Computed values

Ta4SeS (No. 99); r²SCAN+D4; magnetic moment: 0.00 μB per formula unit
CsRbNi2Cl6 (No. 187); PBE+U (remark: another spin order may be lower); magnetic moment: 4.0 μB per formula unit
LiTiTe2 (No. 160); r²SCAN+rVV10 (remark: the magnetic order is undecided); magnetic moment: 1.0 μB per formula unit
trigonal K2GeF6; r²SCAN+rVV10; magnetic moment: 0.00 μB per formula unit
Na2ZnI4 (I-42m); r²SCAN+rVV10; magnetic moment: 0.00 μB per formula unit
CoCuAl (No. 216); DFT (PBEsol); magnetic moment: 0.00 μB per formula unit
Pb2MgMoO6 (R3); r2SCAN meta-GGA; magnetic moment: 0.00 μB per formula unit
Li3Cu2Be (No. 164); r2SCAN meta-GGA; magnetic moment: 0.00 μB per formula unit